First-principles data

When Mg2NbAg3 (P4/mmm) (on the lattice of Mg2NbPd3) is calculated with PBEsol+DMFT, the electronic heat capacity coefficient γ is 7.098 mJ/(mol K²).
When NbPt₃ intermetallic (Fmmm, No. 69) is calculated with PBEsol+DMFT, the electronic heat capacity coefficient γ is 5.284 mJ/(mol K²).
When BaV4O9 (Pmmn) is calculated with PBEsol+DMFT, the electronic heat capacity coefficient γ is 101.19 mJ/(mol K²).
We ran PBEsol+DMFT on Ta₂V₃C₂N₃ (P3m1, No. 156) and found that its electronic heat capacity coefficient γ is 16.09 mJ/(mol K²).
When the (11-20) facet of lanthanum iron silicide (LaFeSi₂) (R-3m, No. 166) (d_slab = 5.9 Å) is calculated with PBEsol+DMFT, the electronic heat capacity coefficient γ is 17.948 mJ/(mol K²).
We ran PBEsol+DMFT on scandium manganese copper silicide (Sc₂MnCuSi₄) (Amm2, No. 38) and found that its electronic heat capacity coefficient γ is 13.664 mJ/(mol K²).
We ran PBEsol+DMFT on V₄SiC₂P (P-6m2, No. 187) and found that its electronic heat capacity coefficient γ is 14.408 mJ/(mol K²).
We ran PBEsol+DMFT on TiRh₂Ga intermetallic (Fm-3m, No. 225) and found that its electronic heat capacity coefficient γ is 8.208 mJ/(mol K²).
When the (10-10) facet of FeCo₅ intermetallic (P-62m, No. 189) (d_slab = 7.4 Å) is calculated with PBEsol+DMFT, the electronic heat capacity coefficient γ is 151.92 mJ/(mol K²).
We ran PBEsol+DMFT on NiPt3 (Pm-3m) (on the lattice of TaPt3) and found that its electronic heat capacity coefficient γ is 22.744 mJ/(mol K²).
When La₂Ni₂Sn intermetallic (Immm, No. 71) is calculated with PBEsol+DMFT, the electronic heat capacity coefficient γ is 8.170 mJ/(mol K²).
When V₂Fe₃Pt₃ intermetallic (Pmmm, No. 47) is calculated with PBEsol+DMFT, the electronic heat capacity coefficient γ is 57.912 mJ/(mol K²).
When cobalt zinc tin germanide (Co₂Zn₂SnGe) (Amm2, No. 38) is calculated with PBEsol+DMFT, the electronic heat capacity coefficient γ is 11.886 mJ/(mol K²).
We ran PBEsol+DMFT on Rh4AuSn3 (P4/mmm) and found that its electronic heat capacity coefficient γ is 8.144 mJ/(mol K²).
When RbCrTeO₆ (P312, No. 149) (at 10 GPa) is calculated with PBEsol+DMFT, the electronic heat capacity coefficient γ is 43.893 mJ/(mol K²).
When nickel palladium zinc arsenide (NiPdZn₂As₂) (P-4m2, No. 115) (+1.5% uniaxial strain parallel to [100]) is calculated with PBEsol+DMFT, the electronic heat capacity coefficient γ is 5.310 mJ/(mol K²).